Calculated properties

We ran r²SCAN on Cd2SiS4 (space group I-4) and found that its total magnetic moment is 0.00 μB/formula unit.

We ran r²SCAN on tetragonal RbSrPaO4 (space group I4mm) and found that its total magnetic moment is 0.00 μB/formula unit.

When L12 Pt3Fe (space group Pm-3m) is calculated with LDA (VWN) (remark: not the ground state), the total magnetic moment is 4.23 μB/formula unit.

We ran DFT-LDA on CrTaC2 (space group R-3m) (remark: another spin order may be lower) and found that its total magnetic moment is 1.42 μB/formula unit.

When hexagonal Y6RuTe2 (space group P-62m) is calculated with r²SCAN+rVV10, the total magnetic moment is 0.00 μB/formula unit.

When hexagonal Ti4CuZnC2 (space group P-6m2) is calculated with r²SCAN, the total magnetic moment is 0.38 μB/formula unit.

When orthorhombic Cs2Li3InO4 (space group Ccce) is calculated with r²SCAN, the total magnetic moment is 0.00 μB/formula unit.

When cubic MnNb3N4 (space group Pm-3m) is calculated with r²SCAN, the total magnetic moment is 3.53 μB/formula unit.

When trigonal CrCdO6I (space group P312) is calculated with GGA-PBEsol (remark: not the ground state), the total magnetic moment is 2.88 μB/formula unit.

We ran r²SCAN+D4 on tetragonal lithium gallium telluride (space group P-42c) and found that its total magnetic moment is 0.00 μB/formula unit.

We ran r²SCAN on TiPdCu2Zn (space group P21/m) and found that its total magnetic moment is 0.26 μB/formula unit.

When tetragonal Hf4FeSn2 (space group I4/mcm) is calculated with r²SCAN, the total magnetic moment is 0.03 μB/formula unit.